- Ca-Pd-Au-Ga compound Ca₂PdAu₃Ga₂ in P3m1: HSEsol+SOC conventional cell volume (8 atoms) 157.4 Å³
- matlockite-type PbBrF: HSEsol conventional cell volume 129.5 Å³, number of atoms in the cell 6, volume per atom 21.58 Å³
- TiV in P-6m2: PBEsol conventional cell volume 29.90 Å³, number of atoms in the cell 2, volume per atom 14.95 Å³
- Sr-Ag-In compound Sr₂AgIn₂ in Amm2: r2SCAN conventional cell volume 302.1 Å³, number of formula units Z 2, volume per atom 30.21 Å³